Simulation summary

Calculations on W2MoRu in Fm-3m, No. 225 (with the lattice vectors of Nb2MoRu) with vdW-DF3-opt1 yield a density of electronic states g(E) within roughly 0.2 eV on either side of the Fermi level of 1.221 states/eV per atom and a mean carrier speed at the Fermi energy of 3.576 10⁵ m/s. Calculations on Au2CuSn4 in R-3m, No. 166 with HISS (remark: doubtful: the k-mesh, or the interpolation on it, may be too coarse) yield a density of electronic states g(E) within roughly 0.2 eV on either side of the Fermi level of 0.333 states/eV per atom. With HISS, we obtain for MoAl2 in Pmmn, No. 59 a density of electronic states g(E) within roughly 0.2 eV on either side of the Fermi level of 0.250 states/eV per atom. Calculations on FeGa in Cmcm, No. 63 with BEEF-vdW (remark: not the ground state) yield a density of electronic states g(E) within roughly 0.2 eV on either side of the Fermi level of 0.821 states/eV per atom, a mean carrier speed at the Fermi energy of 2.982 10⁵ m/s, an electron spin polarization in an energy window around E_F of -49.82 % and a largest local spin magnetic moment μ_spin of 2.141 Bohr magnetons. Calculations on UAu2(10-10) surface in P6/mmm, No. 191 (12.4 Å thick layer) with rVV10 (remark: not the ground state) yield a density of electronic states g(E) within roughly 0.2 eV on either side of the Fermi level of 1.563 states/eV per atom, an electron spin polarization in an energy window around E_F of 68.97 % and a largest local spin magnetic moment μ_spin of 2.499 Bohr magnetons. With r2SCAN, we obtain for Ru2Cu2Zn3Cd in Fmmm (-1% biaxial strain in the (001) plane) a density of electronic states g(E) within roughly 0.2 eV on either side of the Fermi level of 0.364 states/eV per atom, a strain energy of 2.385 meV/atom and an average in-plane stress (tensile positive) of -2.923 GPa. With HSE12s, we obtain for Sc4Ag2InAl in R-3m a density of electronic states g(E) within roughly 0.2 eV on either side of the Fermi level of 0.450 states/eV per atom. Calculations on Li8Al in I4/mmm, No. 139 (with the lattice vectors of Ag8Al) with r2SCAN (remark: doubtful) yield a density of electronic states g(E) within roughly 0.2 eV on either side of the Fermi level of 0.353 states/eV per atom.